Simulation summary

* thortveitite-type indium germanate(110) [C2/m], top layer 2 O, then In, from the bulk band edges: r²SCAN surface ionization energy 7.98 eV
* Sr2CdAs2(100) [Cmc21], film 6.6 angstroms in thickness: LDA surface ionization energy 3.71 eV
* Ba2PdO3(001) [Immm], top layer O, then Ba, from the bulk band edges: HSE surface ionization energy 3.27 eV
* magnesium sesquicarbide(010) [C2/m], top layer Mg2C3, then Mg2C3, from the bulk band edges: HSE surface ionization energy 4.49 eV
* lithium manganese silicate(010) [Pmn21], top layer Li2O2, then MnSiO, from the bulk band edges: HSE surface ionization energy 5.97 eV
* FeGa2(PO4)3(10-1) [C2], top layer O, then O and GaPO2, from the bulk band edges: r2SCAN+U surface ionization energy 8.17 eV
* barium superoxide(010) [P21/c], top layer O, then O and Ba, from the bulk band edges: r²SCAN surface ionization energy 5.49 eV
* Ca3MgO4(001) [Pmmm], top layer a half-occupied layer of CaO, then Ca, from the bulk band edges: HSE surface ionization energy 4.93 eV
* TiGe2O6(100) [C2/c], top layer 2 O, then Ge, from the bulk band edges: HSE surface ionization energy 9.22 eV
* BiUO4(01-12) [R-3m]: r²SCAN surface ionization energy 4.76 eV
* lithium tetrachloroaluminate(100) [P21/c], top layer Cl, then Cl and Al, from the bulk band edges: HSE surface ionization energy 9.60 eV
* rubidium hexafluorouranate(IV) [Cmcm], (021) facet, top layer F, then Rb and 3 F, from the bulk band edges: HSE surface ionization energy 5.27 eV